{"compound": "Rb₂CdCl₂Br₂", "space_group": "I4/mmm, no. 139", "method": "DFT-r2SCAN", "unit-cell volume (Z = 2) [Å³]": 467.4}
{"compound": "Sr₈AgSn₂", "space_group": "C2/m, no. 12", "method": "DFT-r2SCAN", "unit cell volume (Z = 2) [Å³]": 888.4}
{"compound": "L12 Au₃Pd", "space_group": "Pm-3m, no. 221", "method": "DFT-PBEsol", "unit cell volume [Å³]": 66.35, "number of atoms in the cell": 4}
{"compound": "hexagonal cadmium telluride", "method": "PBE+rVV10L", "unit-cell volume [Å³]": 142.0, "number of formula units Z": 2, "volume per atom [Å³]": 35.49}
{"compound": "Ti5Ir", "space_group": "Cmmm", "method": "PET-OMAD-S (machine-learned potential)", "volume of the conventional unit cell (Z = 2) [Å³]": 188.4}
{"compound": "PbBi₂TiO₆", "space_group": "R3, no. 146", "method": "DFT-r2SCAN", "cell volume (hexagonal axes) [Å³]": 453.1, "number of formula units Z": 3}
{"compound": "LaAuO2", "space_group": "P63/mmc", "method": "PBEsol+U", "unit cell volume [Å³]": 153.2, "number of formula units Z": 2}
{"compound": "AlB₅As₆", "space_group": "Amm2, no. 38", "method": "vdW-DF", "remark": "doubtful: it relaxed to a cell whose proportions differ from the given one's by over 8%", "unit cell volume [Å³]": 525.9, "number of atoms in the cell": 24}